Compound & Space group & Functional & Remark & Result \\
\hline
cubic Al4RhNi3 & Im-3m, No. 229 & DFT (PBE) & - & bulk modulus B 166 GPa \\
orthorhombic AgNaP2S6 & F222, No. 22 & HSE06 hybrid DFT & - & theoretical minimum direct band gap 3.04 eV; crystal density 2.12 g/cm^3; energy above the lowest-energy combination of other phases 62 meV per atom \\
Nowotny–Juza CdLiP & - & PET-OMat-S+D3(BJ) (machine-learned potential) & without LO-TO splitting & highest phonon wavenumber at q = 0 (without LO–TO splitting) 303 cm^-1 \\
CsRhCd4As2 & P4/mmm & r2SCAN meta-GGA & - & current spin polarization P (majority minus minority) 0.0 %; lowest plasma frequency ωp along any direction 2.24 eV; plasma frequency maximized over polarization directions 2.53 eV; resistivity × mean free path (ρλ) 41.8 10⁻¹⁶ Ω m²; resistivity–mean free path product along the most favorable axis 41.2 10⁻¹⁶ Ω m²; resistivity–mean free path product along the least favorable axis 43.1 10⁻¹⁶ Ω m² \\